Calculated properties

PtZr₂H₂ in I4/mmm by LDA => conventional cell volume 123.8 Å³, number of atoms in the cell 10
Cu₄RbTe₃ in P4/mmm by r2SCAN => cell volume 192.0 Å³, number of formula units Z 1
Ni₄Mg₅Sc₉ in P4/mmm by r2SCAN => volume of the conventional unit cell 362.5 Å³, number of formula units Z 1, volume per atom 20.14 Å³
FeRh6B3 in Cm by r2SCAN => unit cell volume (Z = 4) 456.4 Å³
Ti₈CaNa₇Te₁₆ in P3̄m1 by r2SCAN => cell volume 864.3 Å³, number of atoms in the cell 32, volume per atom 27.01 Å³
wurtzite ZnSe by LDA => cell volume 86.17 Å³, number of formula units Z 2
Zn₂PN₃ in Cmc2₁ by PET-OMAD-S (machine-learned potential) => unit cell volume (Z = 4) 249.9 Å³
WLa₆O₁₂ in R3̄ by r2SCANh => volume of the conventional unit cell (hexagonal axes, Z = 3) 909.7 Å³
Cd₄AuZr in P6/mmm by SCAN+rVV10 => volume of the unit cell (Z = 1) 118.6 Å³
MoCl₃ in R3̄c by r2SCAN => unit cell volume (hexagonal axes) 541.7 Å³, number of atoms in the cell 24
TlPF6 in R-3m by rVV10 => volume of the unit cell (hexagonal axes, Z = 3) 351.5 Å³, volume per atom 14.64 Å³
Ni₃LaB₂ in P6/mmm by r2SCAN => volume of the conventional unit cell (Z = 1) 70.38 Å³
VOF in P2/m by r2SCAN+U => unit cell volume 226.2 Å³, number of formula units Z 7
GaPtTi in P6₃/mmc by MS-B86bl => unit cell volume 91.24 Å³, number of formula units Z 2
AlB₂Sb₃ in P3m1 by rVV10 => conventional cell volume (Z = 2) 248.9 Å³
NiMnS₂O₈ in P3̄m1 by HSE12s => cell volume V (12 atoms) 137.7 Å³, volume per atom 11.48 Å³
zinc-blende GaN in F4̄3m by PET-OMat-S+D3(BJ) (machine-learned potential) => cell volume (Z = 4) 92.11 Å³, volume per atom 11.51 Å³
C₃₀H₂₈N₂O₄ in P1̄ by r2SCAN+rVV10 => volume of the conventional unit cell (64 atoms) 567.7 Å³
Na5LuO4 in C2 by r2SCAN => cell volume V (40 atoms) 610.8 Å³
Ga₂AlAuLa in Imm2 by PBEsol => conventional cell volume 200.8 Å³, number of formula units Z 2
Al₂PtRh₂IrMn₂ in P4̄m2 by PBEsol => conventional cell volume (Z = 1) 108.5 Å³
CdTe in P6₃/mmc by r2SCAN => volume of the unit cell (Z = 2) 113.9 Å³
NaK₂H₂F in Cm by PET-MAD-S 1.6 (machine-learned potential) => volume of the unit cell (Z = 4) 440.7 Å³
WTaS₈ in P422 by r2SCAN => cell volume (Z = 1) 184.9 Å³
Al₂CuRu₃ in P4/mmm by HSEsol+SOC => volume of the unit cell 76.31 Å³, number of formula units Z 1
GaPt₇Sr₂P₃ in I4̄m2 by r2SCAN => unit-cell volume (Z = 2) 453.2 Å³
ZnLiAs in P6₃/mmc by WC => cell volume (Z = 2) 107.0 Å³, volume per atom 17.83 Å³
Cu3Ti-type SnCu₃ by HSE06 => cell volume V (8 atoms) 115.4 Å³
ZnBaI in P3̄m1 by r2SCAN+rVV10 => volume of the conventional unit cell 230.2 Å³, number of formula units Z 2
FeHg₂KCl₈ in P1̄ by r2SCAN+U+rVV10 => unit cell volume (12 atoms) 314.4 Å³
PuMgCsF₆ in Imma by r2SCAN+U => volume of the unit cell (36 atoms) 608.0 Å³
Cd₄AsSe₂I in I4̄2m by PET-OMat-S+D3(BJ) (machine-learned potential) => conventional cell volume (Z = 2) 495.3 Å³, volume per atom 30.96 Å³